First-principles data

compound & space group & method & cell volume V (16 atoms) [Å³] & volume per atom [Å³] \\
\hline
barium strontium mercury oxide (BaSrHg₂O₄) & C2/m, No. 12 & r²SCAN & 351.5 & 21.97 \\